Computed values

| compound | functional | energy above hull [meV/atom] | density [g/cm³] | lab value |
|---|---|---|---|---|
| CaIrO3-type Fe$_{2}$O$_{3}$ | r²SCAN+U | 176 | 5.55 | Fe2O3 (R-3c): density 5.25 g/cm³ (288 to 293 K) |